Calculated properties

[rigid-ion Morse (force field)] olivine Mg2GeO4: unit cell volume = 312.3 Å³, number of formula units Z = 4